Formula; Space group; System; Theory; Lowest optical phonon at the zone centre (negative if imaginary) [cm⁻¹]
α-TiPt; -; -; HSE06; 74.90
hexagonal Sc2PBi; P6_3/mmc; biaxial ε∥ = +1%, (11-20) plane; HSE06; 58.28